We ran r2SCAN meta-GGA on Y8CN3S3 in R-3m and found that its unscreened Drude plasma energy is 3.34 eV, its minimum unscreened plasma energy over polarizations is 2.80 eV, its lowest-energy plasmon is 13.04 eV, its α_s (opaque sample) is 61 %, its T_vis of a 10 nm film is 62 % and its width of the hyperbolic region is 0.00 eV.
We ran r2SCAN meta-GGA on Ba3AuIn in Fmmm and found that its unscreened Drude plasma energy is 2.42 eV, its minimum unscreened plasma energy over polarizations is 1.85 eV, its lowest-energy plasmon is 8.65 eV, its −ε′/ε″ (633 nm) is 0.27, its α_s (opaque sample) is 45 % and its T_vis of a 10 nm film is 41 %.
We ran r2SCAN+rVV10 on SrNb3Se6 in P6_3/mcm and found that its unscreened Drude plasma energy is 1.94 eV, its minimum unscreened plasma energy over polarizations is 1.18 eV, its lowest-energy plasmon is 0.67 eV, its transparency window width above the plasmon energy is 1.03 eV, its α_s (opaque sample) is 69 % and its T_vis of a 10 nm film is 37 %.
We ran r2SCAN meta-GGA on Mg3In6Ga2 in I4/mmm and found that its unscreened Drude plasma energy is 5.89 eV, its minimum unscreened plasma energy over polarizations is 3.94 eV, its lowest-energy plasmon is 11.64 eV, its −ε′/ε″ (633 nm) is 0.45, its α_s (opaque sample) is 26 % and its T_vis of a 10 nm film is 10 %.
When Hf4Al3C6 in P6_3/mmc is calculated with r2SCAN meta-GGA, the unscreened Drude plasma energy is 3.34 eV, the minimum unscreened plasma energy over polarizations is 0.43 eV, the lowest-energy plasmon is 0.97 eV, the interband absorption edge is 1.01 eV, the transparency window width above the plasmon energy is 0.04 eV and the α_s (opaque sample) is 60 %.
We ran r2SCAN+rVV10 on Y6SbSe5 in C2/m and found that its unscreened Drude plasma energy is 4.39 eV, its minimum unscreened plasma energy over polarizations is 3.97 eV, its lowest-energy plasmon is 2.19 eV, its transparency window width above the plasmon energy is 0.00 eV, its −ε′/ε″ (633 nm) is 1.0 and its α_s (opaque sample) is 41 %.
When Sc3ZnC in Pm-3m is calculated with r2SCAN meta-GGA, the unscreened Drude plasma energy is 2.38 eV, the lowest-energy plasmon is 13.77 eV, the α_s (opaque sample) is 55 %, the T_vis of a 10 nm film is 21 % and the absorptive part ε_2 of the interband dielectric function averaged from 800 to 2500 nm is 13.
When Rh2Ir3 in I4/mmm is calculated with r2SCAN meta-GGA, the unscreened Drude plasma energy is 9.40 eV, the minimum unscreened plasma energy over polarizations is 8.82 eV, the −ε′/ε″ (633 nm) is 0.72, the α_s (opaque sample) is 19 %, the T_vis of a 10 nm film is 8 % and the width of the hyperbolic region is 0.00 eV.
When YMgRh2 in P4/mmm is calculated with r2SCAN meta-GGA, the unscreened Drude plasma energy is 5.25 eV, the minimum unscreened plasma energy over polarizations is 4.87 eV, the lowest-energy plasmon is 9.62 eV, the −ε′/ε″ (633 nm) is 0.48, the α_s (opaque sample) is 38 % and the T_vis of a 10 nm film is 36 %.
When Pr2Cu2Cd in C2/m is calculated with r2SCAN meta-GGA, the unscreened Drude plasma energy is 3.69 eV, the minimum unscreened plasma energy over polarizations is 3.24 eV, the lowest-energy plasmon is 12.00 eV, the −ε′/ε″ (633 nm) is 0.58, the α_s (opaque sample) is 37 % and the T_vis of a 10 nm film is 37 %.
We ran r2SCAN meta-GGA on TaNb2AlB8 in P6/mmm and found that its unscreened Drude plasma energy is 5.77 eV, its minimum unscreened plasma energy over polarizations is 4.75 eV, its lowest-energy plasmon is 23.64 eV, its −ε′/ε″ (633 nm) is 0.28, its α_s (opaque sample) is 36 % and its T_vis of a 10 nm film is 23 %.
We ran r2SCAN meta-GGA on NbCo4Ag in F-43m and found that its unscreened Drude plasma energy is 3.37 eV, its −ε′/ε″ (633 nm) is 0.12, its α_s (opaque sample) is 38 %, its T_vis of a 10 nm film is 19 % and its absorptive part ε_2 of the interband dielectric function averaged from 800 to 2500 nm is 50.
We ran r2SCAN meta-GGA on MgAu8In2 in Immm and found that its unscreened Drude plasma energy is 6.64 eV, its minimum unscreened plasma energy over polarizations is 6.03 eV, its −ε′/ε″ (633 nm) is 1.7, its α_s (opaque sample) is 21 %, its T_vis of a 10 nm film is 35 % and its width of the hyperbolic region is 0.00 eV.
We ran r2SCAN meta-GGA on Zn15Ga in P-6m2 and found that its unscreened Drude plasma energy is 7.91 eV, its minimum unscreened plasma energy over polarizations is 7.43 eV, its lowest-energy plasmon is 12.86 eV, its −ε′/ε″ (633 nm) is 0.32, its α_s (opaque sample) is 23 % and its T_vis of a 10 nm film is 6 %.
When MgRhAu in Cm is calculated with r2SCAN meta-GGA, the unscreened Drude plasma energy is 4.77 eV, the minimum unscreened plasma energy over polarizations is 4.39 eV, the −ε′/ε″ (633 nm) is 0.23, the α_s (opaque sample) is 37 %, the T_vis of a 10 nm film is 27 % and the width of the hyperbolic region is 0.00 eV.
When YRuB2 in Pnma is calculated with r2SCAN meta-GGA, the unscreened Drude plasma energy is 2.24 eV, the minimum unscreened plasma energy over polarizations is 2.13 eV, the lowest-energy plasmon is 19.04 eV, the α_s (opaque sample) is 50 %, the T_vis of a 10 nm film is 25 % and the width of the hyperbolic region is 0.00 eV.
We ran r2SCAN meta-GGA on Ti2Ni2Sb in P4/mbm and found that its unscreened Drude plasma energy is 2.95 eV, its minimum unscreened plasma energy over polarizations is 2.13 eV, its lowest-energy plasmon is 16.49 eV, its α_s (opaque sample) is 39 %, its T_vis of a 10 nm film is 16 % and its width of the hyperbolic region is 0.00 eV.
We ran r2SCAN meta-GGA on Ca2RuIr3Si4 in P-4m2 and found that its unscreened Drude plasma energy is 4.44 eV, its minimum unscreened plasma energy over polarizations is 3.01 eV, its lowest-energy plasmon is 19.30 eV, its −ε′/ε″ (633 nm) is 0.10, its α_s (opaque sample) is 41 % and its T_vis of a 10 nm film is 26 %.
We ran r2SCAN meta-GGA on Mg3Rh2Ga in Fd-3m and found that its unscreened Drude plasma energy is 3.05 eV, its lowest-energy plasmon is 15.74 eV, its −ε′/ε″ (633 nm) is 0.19, its α_s (opaque sample) is 38 %, its T_vis of a 10 nm film is 25 % and its absorptive part ε_2 of the interband dielectric function averaged from 800 to 2500 nm is 45.
When Ho2BiO2 in I4/mmm is calculated with r2SCAN meta-GGA, the unscreened Drude plasma energy is 4.89 eV, the minimum unscreened plasma energy over polarizations is 0.28 eV, the lowest-energy plasmon is 2.36 eV, the transparency window width above the plasmon energy is 0.43 eV and the α_s (opaque sample) is 45 %.
We ran r2SCAN meta-GGA on SrCu3Sb2 in C2/m and found that its unscreened Drude plasma energy is 3.24 eV, its minimum unscreened plasma energy over polarizations is 1.99 eV, its lowest-energy plasmon is 13.65 eV, its α_s (opaque sample) is 53 %, its T_vis of a 10 nm film is 29 % and its width of the hyperbolic region is 0.00 eV.
When MoAlB MAB phase is calculated with r2SCAN meta-GGA, the unscreened Drude plasma energy is 3.13 eV, the minimum unscreened plasma energy over polarizations is 1.78 eV, the lowest-energy plasmon is 23.04 eV, the α_s (opaque sample) is 53 %, the T_vis of a 10 nm film is 24 % and the width of the hyperbolic region is 0.04 eV.
When Pd5Au4In in P4/mmm is calculated with r2SCAN meta-GGA, the unscreened Drude plasma energy is 5.16 eV, the minimum unscreened plasma energy over polarizations is 4.80 eV, the −ε′/ε″ (633 nm) is 0.61, the α_s (opaque sample) is 34 %, the T_vis of a 10 nm film is 30 % and the width of the hyperbolic region is 0.00 eV.
When Sr2InBiP in P21/m is calculated with r2SCAN+rVV10, the unscreened Drude plasma energy is 2.01 eV, the minimum unscreened plasma energy over polarizations is 1.46 eV, the lowest-energy plasmon is 11.00 eV, the α_s (opaque sample) is 66 %, the T_vis of a 10 nm film is 45 % and the width of the hyperbolic region is 0.00 eV.
We ran r2SCAN meta-GGA on LaMg8 in I4/mmm and found that its unscreened Drude plasma energy is 4.07 eV, its minimum unscreened plasma energy over polarizations is 3.47 eV, its lowest-energy plasmon is 10.84 eV, its −ε′/ε″ (633 nm) is 0.94, its α_s (opaque sample) is 25 % and its T_vis of a 10 nm film is 21 %.
We ran r2SCAN+rVV10 on Sr4Pt2Bi5 in P2/m and found that its unscreened Drude plasma energy is 3.05 eV, its minimum unscreened plasma energy over polarizations is 2.54 eV, its lowest-energy plasmon is 11.54 eV, its −ε′/ε″ (633 nm) is 0.14, its α_s (opaque sample) is 50 % and its T_vis of a 10 nm film is 40 %.
When Ca3Ni6RuB2 in R-3m is calculated with r2SCAN meta-GGA, the unscreened Drude plasma energy is 2.96 eV, the minimum unscreened plasma energy over polarizations is 2.58 eV, the lowest-energy plasmon is 9.61 eV, the −ε′/ε″ (633 nm) is 0.43, the α_s (opaque sample) is 40 % and the T_vis of a 10 nm film is 31 %.
When CoAl2 in Fddd is calculated with r2SCAN meta-GGA, the unscreened Drude plasma energy is 3.99 eV, the minimum unscreened plasma energy over polarizations is 3.34 eV, the lowest-energy plasmon is 18.81 eV, the α_s (opaque sample) is 45 %, the T_vis of a 10 nm film is 35 % and the width of the hyperbolic region is 0.00 eV.
We ran r2SCAN meta-GGA on TaNbW in Cmcm and found that its unscreened Drude plasma energy is 6.97 eV, its minimum unscreened plasma energy over polarizations is 5.57 eV, its lowest-energy plasmon is 23.06 eV, its −ε′/ε″ (633 nm) is 0.01, its α_s (opaque sample) is 35 % and its T_vis of a 10 nm film is 21 %.
When La8Ga2Al in C2/m is calculated with r2SCAN meta-GGA, the unscreened Drude plasma energy is 2.33 eV, the minimum unscreened plasma energy over polarizations is 1.86 eV, the lowest-energy plasmon is 10.62 eV, the −ε′/ε″ (633 nm) is 0.32, the α_s (opaque sample) is 33 % and the T_vis of a 10 nm film is 18 %.
We ran r2SCAN+rVV10 on Ca4Ni3Bi8 in P-4m2 and found that its unscreened Drude plasma energy is 4.85 eV, its minimum unscreened plasma energy over polarizations is 1.50 eV, its lowest-energy plasmon is 13.84 eV, its −ε′/ε″ (633 nm) is 1.1, its α_s (opaque sample) is 34 % and its T_vis of a 10 nm film is 48 %.
When PtAg2Ga8 in C2/m is calculated with r2SCAN meta-GGA, the unscreened Drude plasma energy is 5.31 eV, the minimum unscreened plasma energy over polarizations is 4.59 eV, the lowest-energy plasmon is 13.98 eV, the −ε′/ε″ (633 nm) is 0.39, the α_s (opaque sample) is 28 % and the T_vis of a 10 nm film is 12 %.